Calculated properties

r2SCAN+SOC run on La₄Zn₂Ga (space group R3̄m, #166) finished: volume of the conventional unit cell (hexagonal axes) = 607.8 Å³, number of atoms in the cell = 21
WC run on Ba₂ZrTiO₆ (space group P4mm, #99) finished: unit cell volume = 137.8 Å³, number of formula units Z = 1, volume per atom = 13.78 Å³
DFT-PBE run on Sm₃CoPt₂In₃ (space group P6̄, #174) finished: volume of the unit cell (Z = 1) = 200.6 Å³
DFT-PBEsol run on Mg₄La₂NiAu (space group Amm2, #38) finished: cell volume V = 366.0 Å³, number of atoms in the cell = 16
DFT-HSE06 run on Pb2LaTaO6 (space group R-3) finished: cell volume V (hexagonal axes, Z = 3) = 466.7 Å³
DFT-r2SCAN run on Pt2Mo-type VNi2 (space group Immm) finished: unit cell volume = 66.60 Å³, number of atoms in the cell = 6
PET-OMat-S (machine-learned potential) run on CaBi (space group P6₃/mmc, #194) finished: volume of the unit cell (4 atoms) = 142.1 Å³
MACE-MPA-0 (machine-learned potential) run on Rh₂₁B₆Sn₂ (space group Fm3̄m, #225) finished: unit cell volume = 1481 Å³, number of atoms in the cell = 116
DFT-r2SCAN run on Y₂InGaC₂O₂ (space group P3m1, #156) finished: cell volume V = 117.6 Å³, number of formula units Z = 1
DFT-r2SCAN run on FrCuF₃ (space group C222₁, #20) finished: unit cell volume (Z = 8) = 717.2 Å³
DFT-r2SCAN run on NaVS₂ (space group I4̄2d, #122) finished: unit-cell volume (Z = 4) = 376.8 Å³
TPSS run on TaNi (space group P4/mmm, #123) finished: unit cell volume = 28.12 Å³, number of formula units Z = 1, volume per atom = 14.06 Å³
PBE+D3(BJ) run on MgSn₃ (space group P6₃/mmc, #194) finished: unit cell volume (Z = 2) = 199.0 Å³, volume per atom = 24.88 Å³
rev-vdW-DF2 run on HfTi2S3Se3 (space group Cm) finished: conventional cell volume (18 atoms) = 382.7 Å³
r2SCAN+U run on Ba₃Cu₂HgO₆ (space group P4/mmm, #123) finished: unit cell volume (12 atoms) = 206.8 Å³, volume per atom = 17.23 Å³
r2SCAN+rVV10 run on RhInSb₂ (space group P6₃/mmc, #194) finished: unit cell volume = 189.6 Å³, number of formula units Z = 2, volume per atom = 23.70 Å³
MACE-MPA-0 (machine-learned potential) run on Ga2AlB2P5 (space group Cm) finished: cell volume V = 335.0 Å³, number of atoms in the cell = 20
DFT-PBEsol run on Ba2CuO2Br (space group R-3m) finished: volume of the unit cell (hexagonal axes, 18 atoms) = 464.3 Å³
PET-OMat-S (machine-learned potential) run on Ru₃Rh (space group Imm2, #44) finished: volume of the unit cell = 110.6 Å³, number of formula units Z = 2
DFT-r2SCAN run on Ba₂TeO₅ (space group C2/c, #15) finished: unit cell volume = 511.0 Å³, number of atoms in the cell = 32
GAM run on MoCo₂B₂ (space group I4/mmm, #139) finished: volume of the conventional unit cell = 90.38 Å³, number of formula units Z = 2
DFT-r2SCAN run on MgCN₂ (space group R3̄m, #166) finished: cell volume V (hexagonal axes) = 130.3 Å³, number of formula units Z = 3
DFT-HSE06 run on Y7Ru2Te2 (space group Imm2) finished: unit cell volume (Z = 2) = 589.4 Å³
BEEF-vdW run on Mg₄Sc₄ZnCu (space group Cmmm, #65) finished: conventional cell volume (Z = 2) = 425.9 Å³